DFT results

| formula | symmetry | functional | remark | result | experiment |
|---|---|---|---|---|---|
| tetragonal Ca₂Pt₄AgSb₃ | P4̄m2, No. 115 | r²SCAN | - | E_hull 72 meV atom⁻¹; atomisation energy per atom 4.46 eV atom⁻¹; total DOS at the Fermi energy 0.38 per eV per atom; γ_band 9.0 mJ/(mol K²); ρ 10.09 g/cc; DFT+SOC formation energy -0.688 eV atom⁻¹ | - |
| tetragonal Zr₂Ag | P4/nmm, No. 129 | r²SCAN | - | E_hull 65 meV atom⁻¹; atomisation energy per atom 4.78 eV atom⁻¹; total DOS at the Fermi energy 1.03 per eV per atom; γ_band 7.26 mJ/(mol K²); ρ 7.60 g/cc | - |
| orthorhombic Th₅GeSe₄ | Immm, No. 71 | r2SCAN+rVV10 | - | E_hull 5 meV atom⁻¹; atomisation energy per atom 6.28 eV atom⁻¹; total DOS at the Fermi energy 0.64 per eV per atom; γ_band 15.1 mJ/(mol K²); ρ 9.74 g/cc; DFT+SOC formation energy -1.602 eV atom⁻¹ | - |
| RuRh9Pt2 | P4/mmm | r²SCAN | - | E_hull 7 meV atom⁻¹; atomisation energy per atom 5.57 eV atom⁻¹; total DOS at the Fermi energy 1.25 per eV per atom; γ_band 35.4 mJ/(mol K²); ρ 14.06 g/cc; DFT+SOC formation energy -0.019 eV atom⁻¹ | - |
| orthorhombic CuAlTeSe | I2₁2₁2₁, No. 24 | r2SCAN+rVV10, harmonic, at constant volume | - | lattice specific heat at 298 K in the harmonic approximation (r2SCAN) 92.8 J/(mol K) | - |
| orthorhombic SrNiIn | Pnma, No. 62 | r²SCAN | - | E_hull 123 meV atom⁻¹; atomisation energy per atom 3.20 eV atom⁻¹; total DOS at the Fermi energy 0.61 per eV per atom; γ_band 4.35 mJ/(mol K²); ρ 6.22 g/cc | - |
| tetragonal RbO₂H₂F | P4̄2₁m, No. 113 | r²SCAN | - | vibrational entropy S_vib at T = 50 K 22.2 J/(mol K); vibrational entropy S_vib at T = 100 K 56.4 J/(mol K); vibrational entropy S_vib at T = 200 K 106.2 J/(mol K); vibrational entropy S_vib at T = 298 K 141.0 J/(mol K); vibrational entropy S_vib at T = 600 K 212.4 J/(mol K); vibrational entropy S_vib at T = 1000 K 274.2 J/(mol K) | - |
| MgHgTe2 | Pmn21 | r2SCAN+rVV10 | - | vibrational entropy S_vib at T = 50 K 47.2 J/(mol K); vibrational entropy S_vib at T = 100 K 90.4 J/(mol K); vibrational entropy S_vib at T = 200 K 148.8 J/(mol K); vibrational entropy S_vib at T = 298 K 186.4 J/(mol K); vibrational entropy S_vib at T = 600 K 254.8 J/(mol K); vibrational entropy S_vib at T = 1000 K 305.2 J/(mol K) | - |
| cubic TiAu₂Al | Fm3̄m, No. 225 | PET-OMAD-S (machine-learned potential) | - | min. optical phonon freq. at Γ (imag. as negative) 78.53 1/cm; average linear CTE at 300 K 14.70 ×10⁻⁶ K⁻¹; Grüneisen constant γ at 300 K 2.581; C_p(300 K) 98.40 J/(mol K); standard entropy at 298.15 K 171.44 J/(mol K) | - |
| La2Rh3Al | R-3m | PBEsol+DMFT | - | electronic heat capacity coefficient 5.796 mJ/(mol K²) | - |
| tetragonal FeRhIrPd | P4mm, No. 99 | r²SCAN | - | E_hull 90 meV atom⁻¹; atomisation energy per atom 5.38 eV atom⁻¹; total DOS at the Fermi energy 1.03 per eV per atom; γ_band 9.68 mJ/(mol K²); ρ 13.71 g/cc; DFT+SOC formation energy -0.054 eV atom⁻¹ | - |
| CaCuGe | Pnma | r²SCAN | - | E_hull 0.0 meV atom⁻¹; atomisation energy per atom 3.80 eV atom⁻¹; total DOS at the Fermi energy 0.28 per eV per atom; γ_band 2.01 mJ/(mol K²); ρ 5.13 g/cc | - |
| CsCl-type LaHg | Pm-3m | r²SCAN | - | E_hull 0.0 meV atom⁻¹; atomisation energy per atom 2.78 eV atom⁻¹; total DOS at the Fermi energy 1.06 per eV per atom; γ_band 4.98 mJ/(mol K²); ρ 9.53 g/cc; DFT+SOC formation energy -0.642 eV atom⁻¹ | - |
| beta-SbO2 | C2/c | r²SCAN | - | vibrational entropy S_vib at T = 50 K 0.16 k_B per atom; vibrational entropy S_vib at T = 100 K 0.58 k_B per atom; vibrational entropy S_vib at T = 200 K 1.52 k_B per atom; vibrational entropy S_vib at T = 298 K 2.33 k_B per atom; vibrational entropy S_vib at T = 600 K 4.11 k_B per atom; vibrational entropy S_vib at T = 1000 K 5.58 k_B per atom | Sb2O4 (phase not stated): standard entropy = 127.2 J/(mol K) (298 K) |
| Ti10Al3Sb3 | P-62m | r2SCAN+DMFT at 600 K with a fixed double counting | - | relative DMFT spectral weight of the magnetic ions at the poorer gap edge (taken as 0 for no gap or a gap set by a wide band) 0.00 %; electronic heat capacity coefficient by DMFT 30.98 mJ/(mol K²) | - |
| tetragonal Ba₄BiP | P4/mmm, No. 123 | r2SCAN+rVV10 | - | E_hull 68 meV atom⁻¹; atomisation energy per atom 3.49 eV atom⁻¹; total DOS at the Fermi energy 0.49 per eV per atom; γ_band 6.90 mJ/(mol K²); ρ 5.19 g/cc; DFT+SOC formation energy -0.989 eV atom⁻¹ | - |
| trigonal Ba₂Ni₃CuSi₂ | P3m1, No. 156 | r²SCAN | - | E_hull 34 meV atom⁻¹; atomisation energy per atom 4.31 eV atom⁻¹; total DOS at the Fermi energy 0.61 per eV per atom; γ_band 11.44 mJ/(mol K²); ρ 5.90 g/cc | - |
| glassy Se₀.₄₆As₀.₂₄Sb₀.₂₁Ge₀.₀₉ | - | r2SCAN+rVV10 | a learned potential made the glass | vibrational entropy S_vib at 300 K 5.06 k_B per atom; phonon zero-point energy 25.2 meV atom⁻¹ | - |
| monoclinic Ba₂SnBiAs | P2₁/m, No. 11 | r2SCAN+rVV10 | - | heat capacity C_v at 50 K 75.0 J/(mol K); heat capacity C_v at 100 K 105.5 J/(mol K); heat capacity C_v at 200 K 119.0 J/(mol K); heat capacity C_v at 298 K 122.0 J/(mol K); heat capacity C_v at 600 K 124.0 J/(mol K); heat capacity C_v at 1000 K 124.5 J/(mol K) | - |
| cubic Pd₁₃Te₃ | Fd3̄m, No. 227 | r²SCAN | - | heat capacity C_v at 50 K 187 J/(mol K); heat capacity C_v at 100 K 314 J/(mol K); heat capacity C_v at 200 K 374 J/(mol K); heat capacity C_v at 298 K 387 J/(mol K); heat capacity C_v at 600 K 397 J/(mol K); heat capacity C_v at 1000 K 398 J/(mol K) | - |
| tetragonal CaNi₄P₂ | P4₂/mnm, No. 136 | r2SCAN, harmonic, at constant volume | - | lattice specific heat at 298 K in the harmonic approximation (r2SCAN) 156.1 J/(mol K) | - |
| Pd5SnSi | P4/mmm | r²SCAN | - | E_hull 0.0 meV atom⁻¹; atomisation energy per atom 4.67 eV atom⁻¹; total DOS at the Fermi energy 0.15 per eV per atom; γ_band 2.52 mJ/(mol K²); ρ 10.29 g/cc; DFT+SOC formation energy -0.606 eV atom⁻¹ | - |
| monoclinic VMo₂ | C2/m, No. 12 | r²SCAN | - | E_hull 8 meV atom⁻¹; atomisation energy per atom 5.43 eV atom⁻¹; total DOS at the Fermi energy 0.54 per eV per atom; γ_band 3.81 mJ/(mol K²); ρ 9.09 g/cc | - |
| tetragonal MgIr₂Al | P4/mmm, No. 123 | r²SCAN | - | E_hull 20 meV atom⁻¹; atomisation energy per atom 5.64 eV atom⁻¹; total DOS at the Fermi energy 0.25 per eV per atom; γ_band 2.36 mJ/(mol K²); ρ 13.01 g/cc; DFT+SOC formation energy -0.721 eV atom⁻¹ | - |